At the r²SCAN level, Au3SiBi (Pmn2_1) shows a unscreened plasma energy of free electrons of 3.97 eV, a least unscreened plasma energy over polarisations of 3.52 eV, a lowest plasmon of 9.97 eV, a plasmonic quality −ε1/ε2 at 633 nm of 0.13, a sunlight absorbed by an opaque piece of 36 % and a daylight through a 10 nm film of 16 %.